First-principles data

AlZn (P4/mmm, tetragonal) / DFT-r2SCAN / cell volume: 31.57 Å³ / number of atoms in the cell: 2
ScGaO3 (C2/m, monoclinic) / DFT-r2SCAN / cell volume (20 atoms): 235.6 Å³
Cu2AuSn (P4/mmm, tetragonal) / MACE-MPA-0 (machine-learned potential) / cell volume (4 atoms): 64.65 Å³
Cs2NiFeO4 (C2) / r2SCAN+U / cell volume (Z = 4): 579.2 Å³
Nb3Te2I4 (C2/m) / r2SCAN+D4 / cell volume: 1084 Å³ / number of atoms in the cell: 36
Cu2CdSiS4 (I-42m, tetragonal) / r2SCAN+rVV10 / cell volume: 301.6 Å³ / number of atoms in the cell: 16
YRhZnSi (Cmcm, orthorhombic) / DFT-r2SCAN / cell volume (16 atoms): 289.3 Å³
Sr2Au4AlGe3 (P-4m2, tetragonal) / DFT-r2SCAN / cell volume: 213.0 Å³ / number of formula units Z: 1
MnRhPtZn (F-43m) / DFT-r2SCAN / cell volume: 224.2 Å³ / number of atoms in the cell: 16
Hf2ZrPbO8 (I-4, tetragonal) / SevenNet-l3i5 (machine-learned potential) / cell volume (Z = 2): 284.7 Å³ / volume per atom: 11.86 Å³
CaGa2 (P63/mmc) / DFT-r2SCAN / cell volume (6 atoms): 125.9 Å³
PrPd2Hg4Tl3 (Amm2, orthorhombic) / DFT-PBEsol / cell volume (Z = 2): 446.8 Å³
La2S2BrI (Pmm2, orthorhombic) / r2SCAN+D3(BJ) (remark: doubtful: it relaxed to a cell whose proportions differ from the given one's by over 8%) / cell volume: 209.6 Å³ / number of formula units Z: 1 / volume per atom: 34.93 Å³
KC2O4N5·2H2O (P1, triclinic) / r2SCAN+rVV10 / cell volume: 198.0 Å³ / number of formula units Z: 1
Cd4ZnSe5 (I-4, tetragonal) / Stillinger-Weber (force field) / cell volume: 532.8 Å³ / number of formula units Z: 2 / volume per atom: 26.64 Å³
BiAuMo2O8 (C2/m, monoclinic) / r2SCAN+rVV10 / cell volume: 635.5 Å³ / number of formula units Z: 4
Ir2Pt (Immm, orthorhombic) / DFT-PBEsol / cell volume (Z = 2): 86.19 Å³
CoPdNi (C2/m) / EAM (force field) / cell volume: 150.1 Å³ / number of formula units Z: 4
Ba2ScTiO6 (Fm-3m, cubic) / DFT-HSE06 / cell volume (Z = 4): 541.3 Å³
BaCaBiTaO6 (Cm, monoclinic) / DFT-r2SCAN / cell volume (Z = 2): 297.2 Å³
TiSnS4 (P2/m) / DFT (LDA) / cell volume (6 atoms): 117.0 Å³ / volume per atom: 19.51 Å³
UTcC2 (Pnma, orthorhombic) / DFT-r2SCAN / cell volume: 194.2 Å³ / number of formula units Z: 4
Cs4TaSbCl12 (P4/mmm, tetragonal) / r2SCAN+rVV10 / cell volume (Z = 1): 551.7 Å³
Ca(BrO3)2·H2O (P21/c) / DFT-r2SCAN / cell volume: 619.7 Å³ / number of formula units Z: 4
Ga3AlN2P2 (Cm, monoclinic) / DFT-r2SCAN / cell volume: 243.6 Å³ / number of formula units Z: 2 / volume per atom: 15.22 Å³
PtNi3SiGe3 (Pm) / SevenNet-0 (machine-learned potential) / cell volume (Z = 1): 112.6 Å³
ZrHf3Si4 (Pmmm) / PET-OMat-S (machine-learned potential) / cell volume: 143.1 Å³ / number of atoms in the cell: 8 / volume per atom: 17.89 Å³
CdHg3STe3 (R3m, rhombohedral) / PBEsol+U+SOC / cell volume (hexagonal axes): 760.1 Å³ / number of formula units Z: 3
ordered Cd0.2Hg0.8Te (Imm2, orthorhombic) / DFT-PBEsol / cell volume (20 atoms): 688.5 Å³ / volume per atom: 34.42 Å³
scheelite-type lead tungstate / DFT-r2SCAN / cell volume: 361.9 Å³ / number of atoms in the cell: 24
iron trigallide (P42/mnm, tetragonal) / DFT-r2SCAN / cell volume (Z = 4): 248.3 Å³ / volume per atom: 15.52 Å³
PdNi2AgSn2 (Cmmm, orthorhombic) / DFT-PBEsol / cell volume: 210.0 Å³ / number of atoms in the cell: 12 / volume per atom: 17.50 Å³